CFLaN2 (P2_1/m) was studied in DFT-r2SCAN, where its electron Fröhlich coupling constant equals 3.61, its binding energy of the electron polaron equals 190 meV, its electron polaron effective mass equals 3.2 m_0, its valence-band Fröhlich constant equals 3.39, its hole polaron stabilization energy equals 175 meV and its polaronic hole mass equals 2.4 m_0.
Within r2SCAN+rVV10, CaO2H2(0001) (P-3m1) grown on PbZrO3(011) (Pbam) is found to have an ideal work of separation (W_sep) of 0.659 J/m², a d_min (film–substrate) of 1.76 Å and a dipole potential step across the interface of -2.27 eV.
Within DFT-HSE06, the Be_Al–Va_As center in zinc-blende AlAs (remark: the host may rearrange around Be_Al–v_As(-2)) is found to have a binding energy (Fermi energy at the conduction band edge, > 0 is attractive) of -0.20 eV.
Within HSE06 + SOC, holes in 2H-S2W is found to have a maximum S²σ/τ at 900 K of 27 ×10¹⁰ W/(m K² s).
ordered Mg0.5Cd0.5Se (P-4m2) was studied in perturbation theory (r2SCAN), where its ε_inf specified in the AMSET settings equals 5.2.
Within r2SCAN+rVV10, BiSb2Sc3 (C2/c) is found to have a reflectance at 450 nm of 45 %, a reflectance at 550 nm of 45 %, a reflectance at 633 nm of 45 % and a reflectance at 650 nm of 46 %.
Electrons in Ba3Ca2N6Si2 (C2/c) was studied in r2SCAN + SOC, where its absolute Seebeck coefficient S(T = 900 K) at doping level N = 1e+18 cm⁻³ equals -578 μV K⁻¹, its absolute Seebeck coefficient S(T = 900 K) at doping level N = 1e+19 cm⁻³ equals -380 μV K⁻¹ and its absolute Seebeck coefficient S(T = 900 K) at doping level N = 1e+20 cm⁻³ equals -193 μV K⁻¹.
Within DFT-r2SCAN, amorphous Ni61Al25Nb9Ta5 (remark: a learned potential made the glass; some cells are partly ordered; not converged) is found to have a thermopower S at T = 300 K of 2.7 μV K⁻¹.
LaSc4P4As (Imm2) was studied in SevenNet-l3i5 (machine-learned potential), where its cell volume per atom equals 21 Å3/atom.
Within DFT-r2SCAN, Ir4NiTi5 (P4/mmm) is found to have a C11 of 369 GPa, a C12 of 142 GPa, a C13 of 179 GPa, a C33 of 320 GPa, a C44 of 73.0 GPa and a C66 of 68.8 GPa.
KCa2BiCl8 (P2/m) was studied in r2SCAN+rVV10, where its electron density-of-states effective mass equals 3.2 m_0, its effective DOS Nc (T = 300 K) equals 1.4e+20 per cm³, its energy offset of the second conduction band from the first equals 0.34 eV, its effective hole mass equals 2.3 m_0, its mh* (DOS) equals 5.4 m_0 and its effective density of states at the valence band edge at 300 K equals 3.1e+20 per cm³.
Within PET-OMAD-S (machine-learned potential), Sc2YAl2N5 (R3m) (remark: without LO-TO splitting) is found to have a highest-frequency Γ mode without LO–TO splitting of 703 cm-1.
Within DFT-r2SCAN, AsHNa2Sr (P4/mmm) is found to have a cell volume per atom of 21 Å3/atom.
Within DFT-r2SCAN, CdMg2Se5Zn2 (I-4m2) is found to have a mh* (harmonic average over directions) of 0.412 m_0.
Within DFT-r2SCAN, Ta2NiH3 (Pna21) is found to have an incompressibility of 224 GPa.
Within r2SCAN+rVV10, Ge2Zn2SeTe3 (P3m1) (remark: doubtful: the gap is so narrow that the bands may be crossed or inverted) is found to have a calculated minimum vertical band gap of 0.145 eV.
Within r2SCAN+rVV10, Sr6N2Te3 (R-3c) is found to have a hole effective mass in the ab plane of 1.7 m_0 and a c-axis hole mass mh,c of 0.41 m_0.
Within DFT-r2SCAN, MnPV (Pnma) is found to have a total magnetic moment per atom of 0.0 μB/atom.
In3Al2P5 (R-3m) was studied in MACE-MPA-0 (machine-learned potential), where its cell volume per atom equals 19 Å3/atom.
Within r2SCAN+rVV10, K3Po2S (P-62m) is found to have an average partial charge on potassium by Bader partitioning of 0.79 e, an average partial charge on polonium by Bader partitioning of -0.78 e and an average partial charge on sulfur by Bader partitioning of -0.82 e.
Within r2SCAN, of the electrons alone, at long wavelengths, AlBO3 (C2/c) is found to have an optical anisotropy Δn of 0.063 and a refractive index of 1.596.
Electrons in Ge2MgSe3 (Immm) was studied in r2SCAN + SOC (remark: The undoped crystal's own electrons and holes change the coefficient by 10 μV/K or more up to 10¹⁹ per cm³ at 900 K, and the second set's often at heavier doping and lower temperature too. Those values hang on the gap, and on giving electrons and holes the same relaxation time. r2SCAN usually makes a gap too narrow. HSE06 gives these bands a gap of 0.88 eV), where its absolute Seebeck coefficient S(T = 900 K) at doping level N = 1e+18 cm⁻³ equals -281 μV K⁻¹, its absolute Seebeck coefficient S(T = 900 K) at doping level N = 1e+19 cm⁻³ equals -476 μV K⁻¹, its absolute Seebeck coefficient S(T = 900 K) at doping level N = 1e+20 cm⁻³ equals -298 μV K⁻¹ and its absolute Seebeck coefficient S(T = 900 K) at doping level N = 1e+21 cm⁻³ equals -135 μV K⁻¹.
Within HSE06 + SOC, electrons in FGeO4P (Pnma) is found to have an absolute Seebeck coefficient S(T = 300 K) at doping level N = 1e+18 cm⁻³ of -405 μV K⁻¹, an absolute Seebeck coefficient S(T = 300 K) at doping level N = 1e+19 cm⁻³ of -214 μV K⁻¹ and an absolute Seebeck coefficient S(T = 300 K) at doping level N = 1e+20 cm⁻³ of -69 μV K⁻¹.
Within DFT-r2SCAN, CaIr2Si2 (P4/nmm) is found to have an ε2^inter(0.5 eV) of 52, an ε2^inter(0.75 eV) of 44, an ε2^inter(1 eV) of 37, an ε2^inter(1.25 eV) of 33, an ε2^inter(1.5 eV) of 24 and an ε2^inter(2 eV) of 15.